melt-quenched amorphous Hf-Al-Nb-O (cation ratio Hf:Al:Nb = 53:39:8) was studied in r2SCAN+rVV10 (remark: a learned potential made the glass), where its high-frequency relative permittivity (ε∞) equals 3.87 and its ε_static equals 15.2.